First-principles data

formula & space group & case & theory & remark & result & measured \\
\hline
β-magnesium molybdate & - & - & revPBE+D3 & D3 may have made this false & enthalpy of formation -2.25 eV atom⁻¹ & formation enthalpy = -329.9 kcal/mol (298 K) \\
CaWF$_{6}$ & Fm$\bar{3}$m, no. 225 & - & DFT (LDA) & - & volume per atom 17.5 Å^3/atom & - \\
Sr2CuAs2O8 & C2/m & temperature: 300 & Boltzmann equation in the hybrid HSE06 & without scattering by spins & orientationally averaged κ$_{ph}$ at T = 300 K from the BTE with HSE06 force constants 7.69 W/(m K); lattice thermal conductivity along the least conductive direction at 300 K (BTE, HSE06) 5.66 W/(m K); ratio of κ$_{L}$ along the most conductive direction to that along the least conductive at 300 K (Boltzmann transport, HSE06) 1.58 & - \\
CsAuHgTe$_{2}$ & Cmme, no. 67 & - & DFT-r2SCAN & without LO-TO splitting & top zone-centre optical mode 193 1/cm & - \\